Simulation summary

| formula | symmetry | case | theory | remark | result |
|---|---|---|---|---|---|
| orthorhombic Pd4VTi | Pmmm | - | r2SCAN meta-GGA | - | magnetic moment per atom 0.00 Bohr magnetons per atom |
| rhombohedral ordered CdTe0.8S0.2 | R3m | free carriers (electrons) | HSE06 + SOC | - | thermopower at 300 K for a doping level of 1e+18 cm⁻³ -233 uV/K; thermopower at 300 K for a doping level of 1e+19 cm⁻³ -84 uV/K; thermopower at 300 K for a doping level of 1e+20 cm⁻³ -22 uV/K |
| orthorhombic Ga3Cu5La2 | Ibam | - | r2SCAN meta-GGA | - | electric field gradient Vzz at La 3.62 ×10²¹ V/m²; EFG asymmetry parameter η at the La site 0.48; unsigned quadrupole coupling constant (QCC) of La 18.0 MHz; highest ν_NQR(La) 3.77 MHz |
| orthorhombic ordered Ga1.5Al0.5NP | Cmm2 | - | r2SCAN meta-GGA | doubtful: differences from other cells or methods may come from unequal k-meshes, smearings or other settings | softest optical mode frequency at q = 0 (negative if unstable) 129.3 cm^-1 |